LiTaF6 in R-3 was studied in DFT-r2SCAN, where its total magnetic moment equals 0.00 μB/formula unit.